Computed values

When Tl6MgI2Br6 [Fm-3m] is calculated with r²SCAN shifted to the HSE06 gap + spin-orbit coupling, the direct absorption coefficient at 589 nm is 0.00 per μm and the η_max of an ideal 0.5 μm thick solar cell (direct transitions only) is 8.8 %. We ran r²SCAN shifted to the HSE06 gap on Sr2ScRuO6 [No. 225] and found that its direct absorption coefficient at 589 nm is 0.00 per μm and its η_max of an ideal 0.5 μm thick solar cell (direct transitions only) is 6.0 %. When vacancy-ordered double perovskite Rb2SnBr6 [No. 225] is calculated with r²SCAN+rVV10 shifted to the HSE06 gap, the direct absorption coefficient at 589 nm is 0.00 per μm and the η_max of an ideal 0.5 μm thick solar cell (direct transitions only) is 6.0 %. When skutterudite IrP3 [No. 204] is calculated with r²SCAN shifted to the HSE06 gap, the direct absorption coefficient at 589 nm is 1.2 per μm and the η_max of an ideal 0.5 μm thick solar cell (direct transitions only) is 5.2 %. When RbKBiF6 [No. 163] is calculated with r²SCAN shifted to the HSE06 gap, the direct absorption coefficient at 589 nm is 0.00 per μm. When Sc2GeSe4 [No. 227] is calculated with r²SCAN+rVV10 shifted to the HSE06 gap, the direct absorption coefficient at 589 nm is 25 per μm and the η_max of an ideal 0.5 μm thick solar cell (direct transitions only) is 31.5 %. When K4(O2)6Cl [No. 204] is calculated with r²SCAN shifted to the HSE06 gap, the direct absorption coefficient at 589 nm is 8.5 per μm and the η_max of an ideal 0.5 μm thick solar cell (direct transitions only) is 22.6 %. When Y3Ag3Bi4 [No. 220] is calculated with r²SCAN shifted to the HSE06 gap + spin-orbit coupling, the direct absorption coefficient at 589 nm is 65 per μm and the η_max of an ideal 0.5 μm thick solar cell (direct transitions only) is 17.9 %.